Computed values

When CaV₂O₆(010) in C2/m, #12 (top layer CaV₂O₆, then CaV₂O₆, from the bulk band edges) is calculated with r2SCAN, the E_vac − E_VBM is 7.60 eV.